Computed values

We ran hybrid DFT (HSE06) on CuGaGeSiAs4 [I-4, No. 82] (wavelength: 193) and found that its HSE06 refractive index at 193 nm is 1.77 and its HSE06 birefringence at 193 nm is 0.019.